Within PBEsol, dithallium sulfide (P-3m1, #164) (remark: doubtful: it relaxed to a cell whose proportions differ from the given one's by over 8%) is found to have a unit cell volume (Z = 1) of 87.44 Å³.
Within PET-OMat-S+D3(BJ) (machine-learned potential), HfSn4S4Se6 (P3m1) is found to have a conventional cell volume (Z = 1) of 364.8 Å³ and a volume per atom of 24.32 Å³.
ordered Si0.5Ge0.375Sn0.125 (R3m, #160) was studied in vdW-DF3-opt1, where its volume of the conventional unit cell (hexagonal axes) equals 546.2 Å³, its number of atoms in the cell equals 24 and its volume per atom equals 22.76 Å³.
AgPt2Zn (P4/mmm, #123) was studied in PBE, where its unit cell volume (Z = 1) equals 62.34 Å³ and its volume per atom equals 15.59 Å³.
Co4TaTi5 (P4/mmm, #123) was studied in r²SCAN, where its unit cell volume equals 141.9 Å³ and its number of atoms in the cell equals 10.
zircon-type scandium orthovanadate was studied in LDA, where its unit cell volume equals 267.9 Å³, its number of atoms in the cell equals 24 and its volume per atom equals 11.16 Å³.
Within r²SCAN, CGe3Ti5 (P63/mcm, #193) is found to have a cell volume V of 259.2 Å³, a number of atoms in the cell of 18 and a volume per atom of 14.40 Å³.
Ni2O7Rb2Si2 (P-31m, #162) was studied in PBE+U, where its conventional cell volume (Z = 1) equals 157.0 Å³.
WZ aluminium arsenide was studied in r2SCAN+D3(BJ), where its cell volume (Z = 2) equals 90.58 Å³.
lanthanum chromate(V) (I41/a, #88) was studied in PBEsol, where its volume of the conventional unit cell (Z = 4) equals 313.7 Å³ and its volume per atom equals 13.07 Å³.
Within SG4, Cs3Na3P2 (P3m1, #156) is found to have a unit cell volume of 307.2 Å³ and a number of formula units Z of 1.
Within PBE, MnPRh (P-62m, #189) is found to have a unit-cell volume (Z = 3) of 119.2 Å³.
Within PBEsol, Ag3Au5Sn8 (C2/m) is found to have a cell volume V of 719.6 Å³, a number of formula units Z of 2 and a volume per atom of 22.49 Å³.
Within LDA, AlRuSc2 (Fm-3m, #225) is found to have a volume of the conventional unit cell (16 atoms) of 267.8 Å³.
Within GFN1-xTB (tight binding), SSe5Ti3 (P3m1, #156) (remark: doubtful: it relaxed to a cell whose proportions differ from the given one's by over 8%) is found to have a unit cell volume (9 atoms) of 172.4 Å³.
CGe3Si (Imm2) was studied in r²SCAN, where its unit-cell volume equals 351.4 Å³, its number of atoms in the cell equals 20 and its volume per atom equals 17.57 Å³.